Computed values

## olivine-type Mn2SiS4 (Pnma)
r2SCAN meta-GGA results
D_calc: 3.21 g/cc
E_hull (compound itself excluded from the hull): -6 meV/atom
E_coh per atom: 4.24 eV/atom
measured: Mn2SiS4 (phase not stated): density 3.157 g/cm³ (single crystal, orthorhombic, X-ray density)

## monoclinic Nb3Sr2LiO10 (C2)
r2SCAN meta-GGA results
hull distance: 38 meV/atom
E_coh per atom: 6.35 eV/atom
D_calc: 4.82 g/cc

## Pr3ReO7 (Cmcm)
r2SCAN meta-GGA results
rigidity modulus: 69.4 GPa
modulus of elasticity in tension: 179 GPa
Poisson ratio: 0.29
D_calc: 7.57 g/cc
B: 134 GPa
universal elastic anisotropy (A_U): 0.32

## orthorhombic Zn2La (Imma)
r2SCAN meta-GGA results
plasma energy ħω_p: 3.7 eV
⟨v_F²⟩^(1/2): 0.35 ×10⁶ m/s
total DOS at the Fermi level (both spins): 0.93 per eV per atom
electron-phonon coupling strength: 0.99
electron-phonon coupling parameter for transport: 1.01
λ_tr-weighted median phonon energy: 9.2 meV

## monoclinic Al8Ni3Y3 (C2/m)
r2SCAN meta-GGA results
4d-projected local density of states at the Fermi level per eV per yttrium atom: 0.61
3d-projected local density of states at the Fermi level per eV per nickel atom: 0.40
3p-projected local density of states at the Fermi level per eV per aluminum atom: 0.25

## tetragonal SrCs2F4 (I4/mmm), under 2 GPa
HSE06 hybrid DFT results
theoretical smallest valence-to-conduction band gap at the same k-point: 7.873 eV

## orthorhombic Pt2VNb (Cmmm)
r2SCAN meta-GGA results
4d-projected electron count per Nb site in the occupied bands: 4.3
E_F-referenced center of mass of the occupied Nb 4d partial DOS: -2.81 eV
3d-projected electron count per V site in the occupied bands: 3.8
E_F-referenced center of mass of the occupied V 3d partial DOS: -1.70 eV
5d-projected electron count per Pt site in the occupied bands: 8.8
E_F-referenced center of mass of the occupied Pt 5d partial DOS: -4.23 eV

## rhombohedral ZnNa2GeBr6 (R3)
r2SCAN+rVV10 results
theoretical minimum vertical gap between the valence and conduction bands: 3.65 eV

## Pt3PdCoNiGe6 (Pm)
MACE-MPA-0 (machine-learned potential) results
E_form: -0.28 eV/atom

## cubic aluminum antimonide (F-43m), neutral Sb vacancy, in the antimony-rich limit
r2SCAN+rVV10 results
energy of formation with atoms fixed at their unrelaxed positions: 4.60 eV
change in total magnetic moment: 1 Bohr magnetons

## K2NaH2F (Cm), +2.4% biaxial strain in the (001) plane
GGA-PBEsol results
lowest zone-centre optic mode frequency (negative when imaginary): -136.2 cm^-1
mean clamped-ion dielectric constant: 2.622
long-wavelength index of refraction (isotropic average): 1.619

## monoclinic MnBi3Se6 (P21/m)
r2SCAN+rVV10 results
average volume of bismuth atoms by Bader partitioning: 24.7 Å^3
average volume of manganese atoms by Bader partitioning: 11.8 Å^3
average volume of selenium atoms by Bader partitioning: 31.2 Å^3

## BaTi5O11 (P21/c)
r2SCAN meta-GGA results
electron–LO-phonon coupling constant α_e: 3.84
electron polaron binding energy: 332 meV
α_h: 3.64
binding energy of the hole polaron: 313 meV
effective longitudinal optical phonon frequency: 82 meV

## orthorhombic gallium(I) bromide (Cmcm)
r2SCAN+rVV10 results
D_calc: 4.70 g/cc
E_hull (compound itself excluded from the hull): 109 meV/atom
E_coh per atom: 2.78 eV/atom

## CaLa (Pmmn)
r2SCAN meta-GGA results
5d-projected electron count per La site in the occupied bands: 2.6
E_F-referenced center of mass of the occupied La 5d partial DOS: -0.83 eV
4f-projected electron count per La site in the occupied bands: 0.1
E_F-referenced center of mass of the occupied La 4f partial DOS: -0.62 eV

## Pr3Sb5O12 (I-43m)
r2SCAN meta-GGA results
B_0: 62 GPa